Calculated properties

Task: estimate the r2SCAN with HSE06 band edges result for the V$_\text{O}$ defect in NaTa$_{3}$O$_{8}$ (Ibam, orthorhombic) (16k position, fractional coordinates 0.19, 0.36, 0.3, growth optimized for forming this defect) (remark: further charges may be stable).
Answer: formation energy with Fermi level at valence band top (charge +2) -6.35 eV

Q: What does DFT-PBEsol give for TaNbN2 (Imm2)?
A: The lowest optical phonon at the zone centre (negative if imaginary) is 195.8 cm⁻¹.

Q: What does DFT-PBEsol give for W$_{3}$CrSi$_{2}$C$_{6}$ (P3m1, trigonal)?
A: The elastic constant C13 is 170.6 GPa, the elastic constant C33 is 445.1 GPa, the elastic constant C44 is 29.89 GPa, the largest spin moment on one atom is 1.315 μB, the Poisson's ratio (Hill average) is 0.368 and the longitudinal speed of sound in a polycrystal is 5.837 km/s.

Task: estimate the r2SCAN with spin–orbit coupling result for Pd$_{5}$Au (C2/m, monoclinic).
Answer: orbital moments (spins along b, Au) 0.029 μB